First-principles data

Within r2SCAN meta-GGA, cubic Cd6TcO8 [Fm-3m] is found to have a magnetic moment of 0.00 μB per formula unit.
Within r2SCAN meta-GGA, orthorhombic Al2B3O7(OH) [Fmm2] is found to have a magnetic moment of 0.00 μB per formula unit.
orthorhombic Cd2BeTe3 [Cmc2_1] was studied in HSE06 hybrid DFT, where its magnetic moment equals 0.00 μB per formula unit.
trigonal CuAlF6 [P-3] was studied in optPBE-vdW (remark: doubtful; another spin order may be lower), where its magnetic moment equals 0.67 μB per formula unit.
monoclinic Li2MoTe3 [Cm] was studied in r2SCAN meta-GGA (remark: the magnetic order is undecided), where its magnetic moment equals 0.28 μB per formula unit.
Ta3W4C3 [P-3m1] was studied in r2SCAN meta-GGA, where its magnetic moment equals 0.00 μB per formula unit.
Within DFT (PBEsol), tetragonal Rh4CoAl5 [P4/mmm] is found to have a magnetic moment of 0.27 μB per formula unit.
Within r2SCAN meta-GGA, RuOsB2 [P-6m2] is found to have a magnetic moment of 0.00 μB per formula unit.
Within r²SCAN+rVV10, orthorhombic Sc3Mg2 [Cmcm] (remark: the magnetic order is undecided) is found to have a magnetic moment of 0.09 μB per formula unit.
trigonal CaZn2N2 [P-3m1] was studied in r²SCANh, where its magnetic moment equals 0.00 μB per formula unit.
Within r2SCAN meta-GGA, rhombohedral InTe [R3m] is found to have a magnetic moment of 0.00 μB per formula unit.
orthorhombic Mg2NiFeO4 [Imma] was studied in r²SCAN+U, where its magnetic moment equals 6.0 μB per formula unit.
Within r²SCAN+rVV10, antiperovskite Na3HTe is found to have a magnetic moment of 0.00 μB per formula unit.
NiTaF6 [I4/mmm] was studied in HSEsol (remark: another spin order may be lower), where its magnetic moment equals 1.00 μB per formula unit.
triclinic KMg3AlGe3O10(OH)F [P1] was studied in r2SCAN meta-GGA, where its magnetic moment equals 0.00 μB per formula unit.
tetragonal Y3AsTe2 [I4/mmm] was studied in r²SCAN+rVV10, where its magnetic moment equals 0.00 μB per formula unit.
Within r²SCAN+U, monoclinic NH4VBP2O8(OH) [P2_1/c] is found to have a magnetic moment of 0.00 μB per formula unit.
Within r2SCAN meta-GGA, cubic HfCoPdIn [P-43m] (remark: doubtful; another spin order may be lower) is found to have a magnetic moment of 1.52 μB per formula unit.
Within r²SCAN+U, trigonal Ca2MnF6 [P-3m1] is found to have a magnetic moment of 0.00 μB per formula unit.
trigonal Mn9Cu3C2N [P-3m1] was studied in DFT (PBE) (remark: another spin order may be lower), where its magnetic moment equals 19.09 μB per formula unit.
Within r2SCAN meta-GGA, monoclinic Rb3LuF6 [C2/c] is found to have a magnetic moment of 0.00 μB per formula unit.
orthorhombic TmScS3 [Pnma] was studied in r2SCAN meta-GGA (remark: 4f moments left out), where its magnetic moment equals 0.00 μB per formula unit.
huntite-type NdGa3(BO3)4 was studied in HSE06 hybrid DFT (remark: 4f moments left out), where its magnetic moment equals 0.00 μB per formula unit.
hexagonal MnO2 [P6_3mc] was studied in r²SCAN+U+rVV10, where its magnetic moment equals 3.0 μB per formula unit.